Calculated properties

La3IrSn (Pnma) by r2SCAN => unit-cell volume (20 atoms) 620.2 Å³
Fr2NiH3F (Fmm2) by PBEsol => unit cell volume 642.5 Å³, number of atoms in the cell 28
RbZn4P3 (R-3m) by r2SCAN => cell volume V (hexagonal axes) 494.4 Å³, number of atoms in the cell 24
TiVGe4 (F222) by PBEsol => unit cell volume 356.3 Å³, number of formula units Z 4
Sb2SeTe2 (P2_1/m) by HSE06+D3 => unit cell volume (Z = 2) 309.1 Å³
SnMoS4 (R3m) by r²SCAN+D3(BJ) => volume of the conventional unit cell (hexagonal axes) 362.4 Å³, number of atoms in the cell 18
TiNb2TaSi4 (Pmm2) by PBEsol => conventional cell volume 122.5 Å³, number of atoms in the cell 8
CaMg5As4 (P-3m1) by LDA => cell volume (10 atoms) 212.2 Å³